Within r²SCAN + spin-orbit coupling, ThCr2B6 [Immm] (remark: The undoped crystal's own electrons and holes change the coefficient by 10 μV/K or more up to 10²¹ per cm³ at 300 K, up to 10²¹ at 600 K and up to 10²¹ at 900 K, and the second set's often at heavier doping and lower temperature too. Those values hang on the overlap, and on giving electrons and holes the same relaxation time. r2SCAN can close a real gap) is found to have an intrinsic carrier density at room temperature of 2.6e+21 cm⁻³, an intrinsic carrier density at 600 K of 2.7e+21 cm⁻³ and an intrinsic carrier density at 900 K of 3.1e+21 cm⁻³.
Within r²SCAN+rVV10, trigonal Cm2TeS2 [P-3m1] is found to have a calculated smallest direct band-gap energy Eg,dir of 2.02 eV.
tetragonal ThGeS4 [I41/amd] was studied in HSE, where its calculated band gap equals 1.88 eV.
monoclinic Cs2Ge3Cl8 [C2/m] was studied in r²SCAN+rVV10, where its E_form equals -1.35 eV/atom.